YPd2 (P6/mmm) by r2SCAN meta-GGA → energy above hull (E_hull) 170 meV per atom, cohesive energy 4.85 eV atom⁻¹, electronic DOS g(E_F) 0.48 per eV per atom, band-structure Sommerfeld coefficient γ_band 3.42 mJ/(mol K²), mass density 8.30 g/cm3
Pd4Al7In (P-43m) by r2SCAN meta-GGA → directionally averaged linear coefficient of thermal expansion (CTE) at 300 K 10.13 ppm/K, macroscopic Grüneisen parameter at 300 K 1.630, C_p at 300 K 283.8 J/(mol K), entropy (298.15 K) 367.3 J/(mol K)
Zr4TiZn (P4/mmm) by PBEsol+DMFT → Sommerfeld coefficient γ 19.548 mJ/(mol K²)
NpIr2Si2 (P4/nmm) by r2SCAN meta-GGA → cohesive energy 6.62 eV atom⁻¹, electronic DOS g(E_F) 0.49 per eV per atom, band-structure Sommerfeld coefficient γ_band 5.80 mJ/(mol K²), mass density 13.32 g/cm3, DFT+SOC formation energy -1.006 eV atom⁻¹
Rh2SnS3 (P-3m1) by r2SCAN meta-GGA → energy above hull (E_hull) 101 meV per atom, cohesive energy 4.36 eV atom⁻¹, electronic DOS g(E_F) 0.16 per eV per atom, band-structure Sommerfeld coefficient γ_band 2.22 mJ/(mol K²), mass density 6.50 g/cm3, DFT+SOC formation energy -0.528 eV atom⁻¹
La3Zn3Al (C2/m) by r2SCAN meta-GGA → energy above hull (E_hull) 31 meV per atom, cohesive energy 3.20 eV atom⁻¹, electronic DOS g(E_F) 0.65 per eV per atom, band-structure Sommerfeld coefficient γ_band 10.78 mJ/(mol K²), mass density 5.97 g/cm3
Li2CaLaF8 (I-4) by r2SCAN meta-GGA → energy above hull (E_hull) 105 meV per atom, cohesive energy 4.87 eV atom⁻¹, electronic DOS g(E_F) 0.79 per eV per atom, band-structure Sommerfeld coefficient γ_band 22.3 mJ/(mol K²), mass density 3.67 g/cm3
Mn3Co5 (Pmm2) by PBEsol+DMFT → Sommerfeld coefficient γ 42.976 mJ/(mol K²)
TiNbCo5Pt (Pmm2) by PBEsol+DMFT → Sommerfeld coefficient γ 24.424 mJ/(mol K²)
CoPSe (Pmn21) by r2SCAN meta-GGA → energy above hull (E_hull) 23 meV per atom, cohesive energy 4.00 eV atom⁻¹, electronic DOS g(E_F) 0.02 per eV per atom, band-structure Sommerfeld coefficient γ_band 0.15 mJ/(mol K²), mass density 6.29 g/cm3; vs expt.: CoPSe (pyrite-type derivative, Pa-3): density = 6.29 g/cm³ (298 K, high-pressure modification, X-ray density)
Sr4PtIn (C2/c) by r2SCAN meta-GGA → energy above hull (E_hull) 70 meV per atom, cohesive energy 3.06 eV atom⁻¹, electronic DOS g(E_F) 0.68 per eV per atom, band-structure Sommerfeld coefficient γ_band 9.66 mJ/(mol K²), mass density 4.91 g/cm3, DFT+SOC formation energy -0.502 eV atom⁻¹
Cu (Fm-3m) by DFT (PBEsol) → directionally averaged linear coefficient of thermal expansion (CTE) at 300 K 14.09 ppm/K, macroscopic Grüneisen parameter at 300 K 2.011, C_p at 300 K 24.25 J/(mol K), entropy (298.15 K) 31.44 J/(mol K); vs expt.: linear thermal expansion coefficient = 16.8 10⁻⁶/K (hard drawn), Grüneisen parameter = 1.94 (from cV/beta extrapolated to 0 K), heat capacity = 24.1 J/(mol K), standard entropy = 33.35 J/(mol K) (298 K)
Ca8Ag2Si (Cm) by r2SCAN meta-GGA → energy above hull (E_hull) 100 meV per atom, cohesive energy 2.64 eV atom⁻¹, electronic DOS g(E_F) 0.63 per eV per atom, band-structure Sommerfeld coefficient γ_band 16.4 mJ/(mol K²), mass density 2.53 g/cm3
Ba2Mn(OH)6 (P21/c) by r2SCAN+U → heat capacity C_v at 50 K 54 J/(mol K), heat capacity C_v at 100 K 123 J/(mol K), heat capacity C_v at 200 K 201 J/(mol K), heat capacity C_v at 298 K 244 J/(mol K), heat capacity C_v at 600 K 298 J/(mol K), heat capacity C_v at 1000 K 321 J/(mol K)
LaCuOS (P4/nmm) by r2SCAN meta-GGA → directionally averaged linear coefficient of thermal expansion (CTE) at 300 K 16.11 ppm/K, macroscopic Grüneisen parameter at 300 K 1.944, C_p at 300 K 92.32 J/(mol K), entropy (298.15 K) 126.28 J/(mol K)
ScCoPdIn (F-43m) by PBEsol+DMFT → Sommerfeld coefficient γ 19.720 mJ/(mol K²)
SrMgAg (Pnma) by r2SCAN meta-GGA → energy above hull (E_hull) 0.0 meV per atom, cohesive energy 2.36 eV atom⁻¹, electronic DOS g(E_F) 0.57 per eV per atom, band-structure Sommerfeld coefficient γ_band 4.05 mJ/(mol K²), mass density 4.37 g/cm3
AgCu2PdF8 (C2/m) by r2SCAN meta-GGA → heat capacity C_v at 50 K 65 J/(mol K), heat capacity C_v at 100 K 146 J/(mol K), heat capacity C_v at 200 K 232 J/(mol K), heat capacity C_v at 298 K 264 J/(mol K), heat capacity C_v at 600 K 289 J/(mol K), heat capacity C_v at 1000 K 295 J/(mol K)
MgPdSi (P21/c) by r2SCAN meta-GGA → energy above hull (E_hull) 17 meV per atom, cohesive energy 4.04 eV atom⁻¹, electronic DOS g(E_F) 0.27 per eV per atom, band-structure Sommerfeld coefficient γ_band 1.92 mJ/(mol K²), mass density 5.36 g/cm3
HoTl (Pm-3m) by r2SCAN meta-GGA (remark: 4f levels left out) → energy above hull (E_hull) 18 meV per atom, electronic DOS g(E_F) 0.71 per eV per atom, band-structure Sommerfeld coefficient γ_band 3.32 mJ/(mol K²), mass density 11.63 g/cm3, DFT+SOC formation energy -0.479 eV atom⁻¹
VBO4 (P3121), element: V by PBEsol, harmonic, at constant volume → isochoric heat capacity at T = 298 K from harmonic lattice dynamics (DFT-PBEsol) 91.8 J/(mol K)
SrIrB (Cmce) by r2SCAN meta-GGA → energy above hull (E_hull) 14 meV per atom, cohesive energy 5.63 eV atom⁻¹, electronic DOS g(E_F) 0.27 per eV per atom, band-structure Sommerfeld coefficient γ_band 1.92 mJ/(mol K²), mass density 8.16 g/cm3, DFT+SOC formation energy -0.581 eV atom⁻¹
YSnBi2 (P4/mmm) by r2SCAN+rVV10 → energy above hull (E_hull) 147 meV per atom, cohesive energy 3.65 eV atom⁻¹, electronic DOS g(E_F) 0.49 per eV per atom, band-structure Sommerfeld coefficient γ_band 4.60 mJ/(mol K²), mass density 9.02 g/cm3, DFT+SOC formation energy -0.403 eV atom⁻¹
Zr4Si4SeS3 (I4mm) by DFT (PBEsol) → directionally averaged linear coefficient of thermal expansion (CTE) at 300 K 7.915 ppm/K, macroscopic Grüneisen parameter at 300 K 1.445, C_p at 300 K 267.6 J/(mol K), entropy (298.15 K) 286.0 J/(mol K)